Calculated properties

formula	symmetry	case	method	remark	result
Ag4Bi3GeTe8	R-3m	-	r2SCAN+rVV10	-	mean Bader basin volume V$_{Bader}$ of Ag 20.6 Å³; mean Bader basin volume V$_{Bader}$ of Bi 26.3 Å³; mean Bader basin volume V$_{Bader}$ of Ge 20.9 Å³; mean Bader basin volume V$_{Bader}$ of Te 33.2 Å³
Ti3Cu2Ga3	P-62m	-	HSE06	-	average DOS within approximately ±0.2 eV of the Fermi level 0.328 states/eV per atom
Ag-Pt compound Ag$_2$Pt$_5$	I4/mmm, No. 139	lattice parameters set to Ag$_2$Ru$_5$ values	r2SCAN	without LO-TO splitting	highest phonon wavenumber at q = 0 (without LO–TO splitting) 222 cm⁻¹
Co-Ni-Rh compound CoNiRh	Imm2, No. 44	-	r2SCAN	-	g(E$_F$) 0.97 per eV per atom
K$_3$BS$_3$	P2$_1$/c, No. 14	(100) surface, K termination above S	r2SCAN+rVV10	-	surface energy γ 0.29 J/m^2
Cu-Ga-Al compound CuGa$_4$Al	I4/mcm, No. 140	-	r2SCAN	-	second-order elastic constant C$_{11}$ 136 GPa; second-order elastic constant C$_{12}$ 41.8 GPa; second-order elastic constant C$_{13}$ 55.0 GPa; second-order elastic constant C$_{33}$ 157 GPa; second-order elastic constant C$_{44}$ 26.7 GPa; second-order elastic constant C$_{66}$ 31.8 GPa
W2O4(PO4)	P212121	-	r2SCAN+U	-	wavelength at the reflectance minimum 480 nm; dip reflectivity R$_{dip}$ 4 %
anti-NiAs-type NbN	-	ε_[1-100] = +1.5%, uniaxial	PBEsol	-	average DOS within approximately ±0.2 eV of the Fermi level 0.210 states/eV per atom; average Fermi velocity 4.764 10⁵ m/s; E$_{strained}$ − E$_{unstrained}$ 3.754 meV atom⁻¹; axial stress under uniaxial loading (tensile positive) 7.550 GPa
NaFeBr$_4$ (sodium iron bromide)	Pnma, No. 62	-	r2SCAN+U+rVV10	-	magnetic moment per atom 0.00 μB/atom
Fr$_2$ZnF$_5$ (francium zinc fluoride)	P4/mmm, No. 123	ε_[110] = +2%, uniaxial	optB88-vdW	doubtful: the average over energy may be far from the value at the Fermi level itself, and can even change the other way	average DOS within approximately ±0.2 eV of the Fermi level 0.896 states/eV per atom
Sr4Bi2O	I4/mmm	-	mBEEF	-	calculated E$_g$ 1.23 eV
YInS$_3$ (yttrium indium sulfide)	P2$_1$/m, No. 11	mobile holes (h⁺)	r2SCAN + spin-orbit coupling	-	Seebeck coefficient (1e+18 cm⁻³ doping, 300 K) 591 μV K⁻¹; Seebeck coefficient (1e+19 cm⁻³ doping, 300 K) 394 μV K⁻¹; Seebeck coefficient (1e+20 cm⁻³ doping, 300 K) 208 μV K⁻¹; Seebeck coefficient (1e+21 cm⁻³ doping, 300 K) 59 μV K⁻¹